{"formula": "GaPt₅Mn₂", "sg": "Cmmm", "xc": "r²SCAN", "cell volume (Z = 2) [Å³]": 238.2}
{"formula": "Ta4NbMoC2N4", "sg": "P3m1", "xc": "PBE", "unit cell volume [Å³]": 131.7, "number of formula units Z": 1}
{"formula": "Sr2LaNbO6", "sg": "P21/c", "xc": "r²SCAN", "conventional cell volume [Å³]": 301.2, "number of atoms in the cell": 20}
{"formula": "Ag4AsF", "sg": "R-3m", "xc": "MACE-MPA-0 (machine-learned potential)", "unit cell volume (hexagonal axes) [Å³]": 318.8, "number of formula units Z": 3, "volume per atom [Å³]": 17.71}
{"formula": "CaLaCu2Ga2", "sg": "P-3m1", "xc": "r²SCAN", "volume of the unit cell [Å³]": 129.5, "number of formula units Z": 1}
{"formula": "eta-carbide-type Ir₂Ti₄O", "xc": "r²SCAN", "unit cell volume (112 atoms) [Å³]": 1567}
{"formula": "NiCoRu₂Si₈", "sg": "P4mm", "xc": "PBE", "unit cell volume [Å³]": 169.1, "number of formula units Z": 1}
{"formula": "InYb₃O", "sg": "Pm3̄m", "xc": "revTPSS", "unit-cell volume (Z = 1) [Å³]": 106.5}
{"formula": "Sn₂SiGeO₈", "sg": "Imm2", "xc": "rigid-ion Morse (force field)", "cell volume V [Å³]": 250.8, "number of formula units Z": 2}
{"formula": "Ga₂PAs", "sg": "Pmn2₁", "xc": "PBEsol", "unit cell volume [Å³]": 170.7, "number of formula units Z": 2}
{"formula": "Pt₂Cs₄S₂TeSe", "sg": "Cm", "xc": "PBEsol", "conventional cell volume [Å³]": 619.8, "number of atoms in the cell": 20}
{"formula": "RuTi₂B₂", "sg": "P4/mbm", "xc": "r²SCAN", "cell volume [Å³]": 108.8, "number of formula units Z": 2, "volume per atom [Å³]": 10.88}
{"formula": "C40 chromium disilicide", "xc": "LDA", "unit-cell volume (Z = 3) [Å³]": 102.7}
{"formula": "Bi₂Tl", "sg": "P6₃/mmc", "xc": "r²SCAN", "unit-cell volume [Å³]": 211.1, "number of atoms in the cell": 6}
{"formula": "BiRh₂", "sg": "Fm3̄m", "xc": "r²SCAN", "volume of the unit cell (12 atoms) [Å³]": 234.3}
{"formula": "HfSi", "sg": "Cmmm", "xc": "PET-OMAD-S (machine-learned potential)", "unit cell volume (Z = 2) [Å³]": 68.82}
{"formula": "AlB2-type zirconium boride", "sg": "P6/mmm", "xc": "r²SCAN", "volume of the conventional unit cell [Å³]": 30.87, "number of atoms in the cell": 3}
{"formula": "In2AlGaN4", "sg": "Pm", "xc": "PBE", "volume of the conventional unit cell [Å³]": 108.1, "number of formula units Z": 1}
{"formula": "dehydroxylated pyrophyllite (Al₂Si₄O₁₁)", "sg": "P1̄", "xc": "SCAN+rVV10", "unit cell volume [Å³]": 215.7, "number of atoms in the cell": 17, "volume per atom [Å³]": 12.69}
{"formula": "Mg2ZrRh2", "sg": "Cmmm", "xc": "r²SCAN", "unit cell volume [Å³]": 186.5, "number of formula units Z": 2, "volume per atom [Å³]": 18.65}
{"formula": "CoTiSi", "sg": "P6̄2m", "xc": "r²SCAN", "unit cell volume [Å³]": 115.6, "number of atoms in the cell": 9}
{"formula": "C₁₄H₂₂Cl₂Cu₂N₄O₂", "sg": "P1̄", "xc": "rVV10", "conventional cell volume (Z = 1) [Å³]": 429.2}
{"formula": "AlGaSb₂", "sg": "P4̄m2", "xc": "r2SCAN+rVV10", "cell volume [Å³]": 115.3, "number of atoms in the cell": 4, "volume per atom [Å³]": 28.83}
{"formula": "NdCs₃Cl₆", "sg": "Pbcm", "xc": "r2SCAN+rVV10", "volume of the conventional unit cell [Å³]": 2839, "number of formula units Z": 8}